Zr$_2$N$_2$S(0001) with a RuO$_2$(100) overlayer by r2SCAN+rVV10 (remark: this method failed a lab check: work of separation) → interface separation energy 1.85 J/m²
P-62m CaAgP(10-10) on I4/mmm SnF4(001) by r2SCAN+rVV10 → interface separation energy 1.58 J/m², shortest interfacial contact distance 2.16 Å, interfacial dipole energy -4.45 eV
Fm-3m Ag(110) on I-42d ZnSnAs2(100), fit 3 by r2SCAN+rVV10 (remark: this method failed a lab check: work of separation) → interface separation energy 1.31 J/m²
YPtSb(100) with a GaO$_2$H(100) overlayer by r2SCAN+rVV10 → interface separation energy 1.13 J/m², shortest interfacial contact distance 2.32 Å, interfacial dipole energy -0.15 eV